Computed values

Q: What does r2SCAN with HSE06 band edges give for the point defect H<sub>i</sub> in As4 Cd2 Si1 [Pnma, orthorhombic]?
A: The transition level above valence band (+1/-1) is 0.16 eV and the transition level below conduction band (+1/-1) is 0.61 eV.

Task: estimate the HSE06 hybrid DFT result for Sn vacancy in SnGe7Te8 [R3m].
Answer: transition level above valence band (0/-1) 0.00 eV, transition level below conduction band (0/-1) 0.56 eV, transition level above valence band (-1/-2) 0.00 eV and transition level below conduction band (-1/-2) 0.56 eV

Q: What does r2SCAN with HSE06 band edges give for interstitial H in Cu3NbSe2S2 [Cmm2]?
A: The transition level above valence band (+1/0) is 1.25 eV, the transition level below conduction band (+1/0) is 1.07 eV, the transition level above valence band (0/-1) is 1.46 eV and the transition level below conduction band (0/-1) is 0.86 eV.

Task: estimate the HSE06 hybrid DFT result for the point defect Si<sub>i</sub> in Al2 O7 Si2 [C2/c, monoclinic].
Answer: transition level above valence band (+4/+2) 3.05 eV, transition level below conduction band (+4/+2) 4.14 eV, transition level above valence band (+2/0) 4.52 eV, transition level below conduction band (+2/0) 2.67 eV, transition level above valence band (0/-1) 5.09 eV and transition level below conduction band (0/-1) 2.09 eV

Task: estimate the r2SCAN with HSE06 band edges result for the point defect C<sub>O</sub> in yttrium oxyfluoride [Pnma, orthorhombic].
Answer: transition level above valence band (+4/+2) 2.72 eV, transition level below conduction band (+4/+2) 3.94 eV, transition level above valence band (-1/-2) 4.28 eV and transition level below conduction band (-1/-2) 2.38 eV

Task: estimate the HSE06 hybrid DFT result for the point defect C<sub>Ta</sub> in B-tantalum(V) oxide.
Answer: transition level above valence band (+3/+2) 1.16 eV and transition level below conduction band (+3/+2) 3.55 eV

Task: estimate the DD-RSH-CAM result for the point defect Li<sub>Hg</sub> in Cd3 Hg1 Se4 [Pmn2<sub>1</sub>, orthorhombic] (remark: further charges may be stable).
Answer: transition level above valence band (+1/-1) 0.10 eV and transition level below conduction band (+1/-1) 1.46 eV

Q: What does HSE06 hybrid DFT give for the point defect N<sub>Se</sub> in Ca5 S4 Se1 [C2/m, monoclinic]?
A: The transition level above valence band (+1/0) is 0.47 eV, the transition level below conduction band (+1/0) is 2.76 eV, the transition level above valence band (0/-1) is 1.25 eV and the transition level below conduction band (0/-1) is 1.98 eV.

Q: What does r2SCAN+rVV10 with HSE06 band edges give for Sn on In's site in InAl4Sb5 [Imm2]?
A: The transition level above valence band (+1/0) is 1.14 eV, the transition level below conduction band (+1/0) is 0.46 eV, the transition level above valence band (0/-1) is 1.38 eV and the transition level below conduction band (0/-1) is 0.22 eV.

Task: estimate the r2SCAN+rVV10 with HSE06 band edges result for the point defect Sb<sub>Te</sub> in Ge1 In1 Te3 [P-31m, trigonal] (remark: further charges may be stable).
Answer: transition level above valence band (+3/+1) 0.17 eV, transition level below conduction band (+3/+1) 0.88 eV, transition level above valence band (+1/-1) 0.46 eV and transition level below conduction band (+1/-1) 0.60 eV

Q: What does r2SCAN+rVV10 with HSE06 band edges give for Al vacancy in Ga3AlSb4 [P-43m] (remark: further charges may be stable)?
A: The transition level above valence band (-1/-2) is 0.30 eV, the transition level below conduction band (-1/-2) is 0.76 eV, the transition level above valence band (-2/-3) is 0.49 eV and the transition level below conduction band (-2/-3) is 0.57 eV.

Q: What does DD-RSH-CAM give for Mg on In's site in In4As3P [Pmm2] (site 1b at 0 0.5 0.02)?
A: The transition level above valence band (0/-1) is 0.02 eV and the transition level below conduction band (0/-1) is 0.68 eV.

Q: What does HSE06 hybrid DFT give for the point defect Sb<sub>Se</sub> in Cd1 Ga4 Sb4 Se1 [R3m, rhombohedral]?
A: The transition level above valence band (0/-1) is 0.03 eV and the transition level below conduction band (0/-1) is 0.77 eV.

Task: estimate the r2SCAN+rVV10 with HSE06 band edges result for the point defect Se<sub>i</sub> in Mg3 Se1 Te2 [Cc, monoclinic].
Answer: transition level above valence band (+2/+1) 0.04 eV, transition level below conduction band (+2/+1) 3.16 eV, transition level above valence band (+1/0) 0.55 eV, transition level below conduction band (+1/0) 2.65 eV, transition level above valence band (0/-2) 2.36 eV and transition level below conduction band (0/-2) 0.84 eV

Q: What does r2SCAN with HSE06 band edges give for the point defect Zn<sub>Ga</sub> in quartz-type gallium orthophosphate (remark: further charges may be stable)?
A: The transition level above valence band (0/-1) is 2.28 eV and the transition level below conduction band (0/-1) is 4.41 eV.

Q: What does r2SCAN meta-GGA give for the point defect Y<sub>Sc</sub> in amorphous O<sub>0.6</sub>Sc<sub>0.4</sub> (mean over sites) (remark: the same calculation in HSE06 failed its lab check; a learned potential made the glass)?
A: The transition level above valence band (+1/0) is 0.22 eV and the transition level above valence band (0/-1) is 4.03 eV.

Q: What does r2SCAN meta-GGA give for the Si<sub>Hf</sub>-W<sub>Hf</sub> associate in HZO [Pc, monoclinic] (an ordered alloy)?
A: The transition level above valence band (+3/+2) is -0.03 eV, the transition level above valence band (+2/+1) is 2.68 eV, the transition level above valence band (+1/0) is 3.17 eV and the transition level above valence band (0/-1) is 3.67 eV.

Q: What does HSE06 hybrid DFT give for the point defect C<sub>N</sub> in Mg1 N5 O2 P3 Sr1 [P2<sub>1</sub>/c, monoclinic] (site 4e at 0.32 0.02 0.7)?
A: The transition level above valence band (+1/0) is 0.50 eV, the transition level below conduction band (+1/0) is 5.11 eV, the transition level above valence band (0/-1) is 2.08 eV and the transition level below conduction band (0/-1) is 3.54 eV.

Q: What does r2SCAN with HSE06 band edges give for the point defect N<sub>i</sub> in Al1 Ga1 N2 [Pmc2<sub>1</sub>, orthorhombic] (remark: further charges may be stable)?
A: The transition level above valence band (0/-1) is 2.87 eV and the transition level below conduction band (0/-1) is 1.51 eV.

Task: estimate the r2SCAN meta-GGA result for the F<sub>S</sub>-Nb<sub>Mo</sub> associate in 2H-molybdenum(IV) sulfide [P6<sub>3</sub>/mmc, hexagonal].
Answer: transition level above valence band (0/-1) 0.91 eV

Q: What does HSE06 hybrid DFT give for the point defect Bi<sub>i</sub> in Bi3 O7 Sb1 [P-1, triclinic]?
A: The transition level above valence band (+3/+1) is 2.43 eV and the transition level below conduction band (+3/+1) is 1.10 eV.

Q: What does HSE06 hybrid DFT give for the Hf<sub>Ge</sub>-Y<sub>Ge</sub> associate in hexagonal germanium oxide (remark: Hf_Ge–Y_Ge(0) is lower with its parts further apart; Hf_Ge–Y_Ge(-1) is lower with its parts further apart)?
A: The transition level above valence band (0/-1) is 2.18 eV and the transition level below conduction band (0/-1) is 3.28 eV.

Task: estimate the r2SCAN+rVV10 with HSE06 band edges result for the point defect C<sub>P</sub> in K3 Na2 P3 Sn1 [Cmce, orthorhombic] (site 8f at 0 0.2 0.41).
Answer: transition level above valence band (+2/+1) 0.04 eV, transition level below conduction band (+2/+1) 1.79 eV, transition level above valence band (+1/0) 0.49 eV, transition level below conduction band (+1/0) 1.34 eV, transition level above valence band (0/-1) 1.22 eV and transition level below conduction band (0/-1) 0.61 eV

Q: What does r2SCAN with HSE06 band edges give for Ge vacancy in Ag2SnGeS4 [Pmn21]?
A: The transition level above valence band (+2/+1) is 0.56 eV, the transition level below conduction band (+2/+1) is 1.63 eV, the transition level above valence band (+1/0) is 0.56 eV, the transition level below conduction band (+1/0) is 1.63 eV, the transition level above valence band (0/-2) is 0.82 eV and the transition level below conduction band (0/-2) is 1.38 eV.

Task: estimate the r2SCAN+rVV10 with HSE06 band edges result for the point defect Ag<sub>Cd</sub> in cadmium telluride [P6<sub>4</sub>22, hexagonal].
Answer: transition level above valence band (0/-1) 0.01 eV and transition level below conduction band (0/-1) 0.91 eV
Measurements on CdTe (F-43m) find a defect level above the valence band of 108 meV, or 0.108 eV (for Ag, acceptor, substitutional, photoluminescence) and a defect level above the valence band of 108 meV (for Ag, acceptor).

Task: estimate the r2SCAN with HSE06 band edges result for the point defect C<sub>O</sub> in Na1 O2 Pr1 [I4<sub>1</sub>/amd, tetragonal] (remark: further charges may be stable; 4f levels left out).
Answer: transition level above valence band (+4/0) 2.37 eV, transition level below conduction band (+4/0) 2.37 eV, transition level above valence band (0/-1) 2.85 eV, transition level below conduction band (0/-1) 1.89 eV, transition level above valence band (-1/-2) 3.88 eV and transition level below conduction band (-1/-2) 0.85 eV

Q: What does DD-RSH-CAM give for the point defect H<sub>i</sub> in barium magnesium fluoride [Cmc2<sub>1</sub>, orthorhombic]?
A: The transition level above valence band (+1/-1) is 9.28 eV and the transition level below conduction band (+1/-1) is 3.95 eV.

Q: What does HSE06 hybrid DFT give for the point defect O<sub>Cl</sub> in SiS2-type beryllium chloride?
A: The transition level above valence band (+1/0) is 1.37 eV, the transition level below conduction band (+1/0) is 6.48 eV, the transition level above valence band (0/-1) is 2.56 eV and the transition level below conduction band (0/-1) is 5.29 eV.

Q: What does r2SCAN with HSE06 band edges give for the point defect v<sub>Zn</sub> in Ba3 O6 Pt1 Zn1 [R-3c, rhombohedral] (remark: further charges may be stable)?
A: The transition level above valence band (0/-1) is 1.06 eV, the transition level below conduction band (0/-1) is 3.25 eV, the transition level above valence band (-1/-2) is 1.43 eV and the transition level below conduction band (-1/-2) is 2.88 eV.

Q: What does DD-RSH-CAM give for the point defect v<sub>O</sub> in Mg6 O8 Sn1 [Fm-3m, cubic] (site 24e at 0.24 0 0) (remark: further charges may be stable; The perfect crystal gains by a distortion that a defect or a carrier set off in another calculation, so it is probably unstable at 0 K, and these numbers are for the undistorted form)?
A: The transition level above valence band (+2/+1) is 3.55 eV, the transition level below conduction band (+2/+1) is 3.96 eV, the transition level above valence band (+1/0) is 4.16 eV and the transition level below conduction band (+1/0) is 3.35 eV.

Q: What does HSE06 hybrid DFT give for vanadium at the zirconium position in Cu4 S16 Zr7 [R3m, rhombohedral] (site 9b at 0.16 0.84 0.39)?
A: The transition level above valence band (0/-1) is 0.36 eV and the transition level below conduction band (0/-1) is 0.73 eV.

Task: estimate the r2SCAN meta-GGA result for Bi on Hf's site in amorphous HfO2 (mean over sites) (remark: the same calculation in HSE06 failed its lab check; a learned potential made the glass).
Answer: transition level above valence band (+1/0) 1.01 eV, transition level above valence band (0/-1) 0.82 eV, transition level above valence band (-1/-2) 4.03 eV and transition level above valence band (+1/-1) 0.92 eV